When NiGe$_2$O$_5$ (No. 2) is calculated with HSE06, the average volume per atom is 10 Å³ per atom. In the lab, Ga2Se3 (phase not stated) shows a cohesive energy of 3.37 eV per atom (heats of formation). We ran r2SCAN+rVV10 on gallium sesquiselenide (No. 12) and found that its energy above hull (E$_{hull}$) is 91 meV per atom, its atomization energy per atom is 3.44 eV/atom and its calculated density is 4.99 g/cm3. When NbPd$_9$Ga$_2$ (No. 123) is calculated with r²SCAN, the ħω_p is 2.91 eV, the RMS Fermi velocity is 3.48 ×10⁵ m/s, the ρ$_{0λ}$ product is 23.5 ×10⁻¹⁶ Ω m², the smallest principal plasma frequency is 2.36 eV, the largest principal value of ω$_p$ is 3.15 eV and the figure of merit ρλ along the optimal transport axis is 21.1 ×10⁻¹⁶ Ω m². When ordered HgGa$_2$Ge$_{0.5}$Si$_{0.5}$P$_4$ (No. 111) is calculated with HSE06, the bandgap calculated with spin–orbit coupling (SOC) is 1.97 eV, the calculated density is 5.08 g/cm3 and the decomposition energy (negative if stable) is 6 meV per atom. We ran r²SCAN on cubic thallium manganese trichloride and found that its formation energy is -1.5 eV/atom. When ordered ZrI$_{1.5}$Cl$_{1.5}$ (No. 38) is calculated with r2SCAN+rVV10, the conduction-band effective mass is 2.10 mₑ. When a tetragonal BaWO$_4$(101)/tetragonal SnO$_2$(101) heterostructure is calculated with r2SCAN+rVV10 with HSE06 band edges, the VBM of BaWO$_4$ relative to SnO$_2$ is -0.329 eV and the CBM of BaWO$_4$ relative to SnO$_2$ is 3.03 eV. We ran r²SCAN on HgTi(AsO$_4$)$_2$ (No. 12) and found that its conduction-band effective mass is 1.90 mₑ. When Zn on Ca's site in CaZn2As2 (P-3m1) (in the growth that favours it most) is calculated with r2SCAN with HSE06 band edges, the defect formation energy at mid-gap is 0.57 eV. When Hf$_2$RuPdSb$_2$ (No. 122) is calculated with HSE06 with spin–orbit coupling, the intrinsic Seebeck coefficient along the a axis at 600 K is 80 μV/K, the intrinsic Seebeck coefficient along the a axis at 900 K is 58 μV/K, the intrinsic Seebeck coefficient along the c axis at 600 K is 424 μV/K and the intrinsic Seebeck coefficient along the c axis at 900 K is 313 μV/K. We ran r2SCAN+rVV10 on Se$_2$S (No. 1) and found that its shear modulus is 4.7 GPa, its E-modulus is 12.4 GPa, its Poisson ratio is 0.32, its calculated density is 3.58 g/cm3, its B is 10.9 GPa and its elastic anisotropy index Aᵁ is 1.5. We ran r2SCAN with spin–orbit coupling on holes in ZnGaAlTe4 (I-4) and found that its maximum S²σ/τ at 300 K is 6.6 ×10¹⁰ W/(m K² s), its maximum S²σ/τ at 600 K is 20 ×10¹⁰ W/(m K² s) and its maximum S²σ/τ at 900 K is 37 ×10¹⁰ W/(m K² s). We ran r2SCAN+rVV10 on Sr2HgSb2 (Cmc21) and found that its formation energy is -1.0 eV/atom. When ordered CdSe$_{0.75}$S$_{0.25}$ (No. 31) is calculated with HSEsol, the computed bandgap energy is 1.6 eV. We ran r2SCAN+rVV10 on Tl$_2$H$_2$Te (No. 166) and found that its hole effective mass in the ab plane is 0.37 mₑ and its hole effective mass along the c axis is 0.46 mₑ. When Al$_3$Cu$_4$ (No. 139) (-1% [001] uniaxial strain) is calculated with PBEsol, the average volume per atom is 13 Å³ per atom.